Computed values

CrPdS2 (space group #194) by r2SCAN -> DOS(EF) 0.48 per eV per atom
Ag2BaMgZn2 (space group #164) by r2SCAN -> DOS(EF) 0.50 per eV per atom
Sr2MnPd3As4 (space group P-4m2) by r2SCAN -> DOS(EF) 0.31 per eV per atom
Ni6TaZn (space group #187) by r2SCAN -> DOS(EF) 0.41 per eV per atom
DyZn12 (space group I4/mmm) by r2SCAN -> DOS(EF) 0.18 per eV per atom
AuBa2Si3 (space group #70) by r2SCAN -> DOS(EF) 0.15 per eV per atom
DySnGe (space group Cmcm) by r2SCAN -> DOS(EF) 0.40 per eV per atom
Ca2Ge4Pt3Zr (space group #115) by r2SCAN -> DOS(EF) 0.37 per eV per atom
SrAsP2 (space group C2/m) by r2SCAN -> DOS(EF) 0.025 per eV per atom
AgNiCo4S8 (space group F-43m) by r2SCAN -> DOS(EF) 0.35 per eV per atom
Ga2Ir2MgSc (space group #164) by r2SCAN -> DOS(EF) 0.22 per eV per atom
AlNi4Zr5 (space group #83) by r2SCAN -> DOS(EF) 0.59 per eV per atom
Ca6Zn5Al (space group Cmmm) by r2SCAN -> DOS(EF) 0.60 per eV per atom
Cr6P4U (space group #187) by r2SCAN -> DOS(EF) 0.40 per eV per atom
In4La3Mg2 (space group #12) by r2SCAN -> DOS(EF) 0.54 per eV per atom
Ti6CoIr5 (space group Cmmm) by r2SCAN -> DOS(EF) 0.77 per eV per atom
Mn5O22P6 (space group #14) by r2SCAN+U -> DOS(EF) 0.11 per eV per atom
NbCoNi (space group Cmcm) by r2SCAN -> DOS(EF) 0.49 per eV per atom
CaGa2Sr2 (space group #166) by r2SCAN -> DOS(EF) 0.49 per eV per atom
NbRu5V6 (space group #65) by r2SCAN -> DOS(EF) 0.95 per eV per atom
Ba3WN3 (space group P63/m) by r2SCAN+rVV10 -> DOS(EF) 0.14 per eV per atom
BaCoPdSb2 (space group P4/nmm) by r2SCAN -> DOS(EF) 0.44 per eV per atom
Al3Pd2Ti (space group #123) by r2SCAN -> DOS(EF) 0.38 per eV per atom
C2GaSbSc4 (space group #187) by r2SCAN -> DOS(EF) 0.21 per eV per atom
In2S3Sn2 (space group #15) by r2SCAN+rVV10 -> DOS(EF) 0.029 per eV per atom
GdGe2Pt (space group #71) by r2SCAN -> DOS(EF) 0.27 per eV per atom
Ca2Pt4CuAl3 (space group P-4m2) by r2SCAN -> DOS(EF) 0.36 per eV per atom
CoHf2Sn2 (space group #12) by r2SCAN -> DOS(EF) 0.49 per eV per atom
BIrNi2Zn (space group #123) by r2SCAN -> DOS(EF) 0.13 per eV per atom
BBiTi3 (space group #63) by r2SCAN -> DOS(EF) 0.68 per eV per atom
CoFe2Y (space group #166) by r2SCAN -> DOS(EF) 0.46 per eV per atom
β-zirconium (space group #229) by r2SCAN -> DOS(EF) 1.69 per eV per atom